## MnIr<sub>5</sub> [Cm]
r2SCAN meta-GGA results
total magnetic moment: 0.00 μB per formula unit

## orthorhombic magnesium silicon nitride [Pna2<sub>1</sub>]
r2SCAN meta-GGA results
total spin moment: 0.00 μB per formula unit

## sodium orthoplumbate [P-1]
r2SCAN meta-GGA results
total magnetic moment: 0.00 μB/formula unit

## Ba2Ca3Mg2 [I4/mmm]
r²SCAN+rVV10 results
remark: the magnetic order is undecided
magnetic moment per formula unit: 0.50 μB

## CrTiMoN3 [P3m1]
DFT-LDA results
remark: another spin order may be lower
magnetic moment: 2.10 μB per formula unit

## CoCrS<sub>2</sub> [P-4m2]
r²SCAN+rVV10 results
magnetic moment: 0.00 μB per formula unit

## FeRhAg [P4/nmm]
DFT (PBEsol) results
remark: not the ground state
total spin moment: 2.74 μB per formula unit

## Li4MnVAs3O12 [P1]
HSE06 hybrid DFT results
remark: another spin order may be lower
total magnetic moment: 7.00 μB/formula unit

## Mn<sub>2</sub>Ir<sub>3</sub>Ge<sub>2</sub> [Immm]
r2SCAN meta-GGA results
magnetic moment: 0.00 μB/formula unit

## Ba4Ag4Ge2Te9 [Pbam]
r2SCAN meta-GGA results
magnetic moment per formula unit: 0.00 μB

## InAl2As3 [Cmc21]
r²SCANh results
total spin moment: 0.00 μB/formula unit

## RbLaPt<sub>4</sub> [R-3m]
r2SCAN meta-GGA results
total spin moment: 0.00 μB per formula unit